First-principles data

Sc2W2AlC2N (space group P63/mmc) was studied in r2SCAN meta-GGA, where its unit-cell volume (16 atoms) equals 197.8 Å³ and its volume per atom equals 12.36 Å³.